Compound, Symmetry, Theory, Result
Hf2In, P63/mmc, PBEsol, unit cell volume (Z = 2) 125.9 Å³
ZnSc2ZrN4, I-4, HSE06, unit cell volume (Z = 2) 225.3 Å³; volume per atom 14.08 Å³
Ca2SnBiO6, R3, PBEsol, unit cell volume (hexagonal axes) 416.2 Å³; number of formula units Z 3; volume per atom 13.87 Å³
Lu4RhI5, C2/m, r2SCAN+rVV10, unit cell volume (20 atoms) 642.6 Å³
Mo2NbW5, Cmmm, r2SCAN+SOC, unit cell volume 514.4 Å³; number of atoms in the cell 32
TiVMo3, Cmcm, r2SCAN, unit cell volume (Z = 4) 302.2 Å³
ThCr2Si2-type LaPd2As2, -, PBE, unit cell volume 199.0 Å³; number of atoms in the cell 10
AcPt2Ge2, I4/mmm, r2SCAN, unit cell volume (Z = 2) 207.0 Å³; volume per atom 20.70 Å³